Formula & Symmetry & Method & Energy of formation [eV per atom] \\
\hline
CaHgSiO$_4$·H$_2$O & No. 9 & r2SCAN & -2.00 \\